| compound | space group | method | conventional cell volume [Å³] | number of atoms in the cell |
|---|---|---|---|---|
| CdBa$_{2}$F$_{6}$ | Immm, no. 71 | r2SCAN | 312.1 | 18 |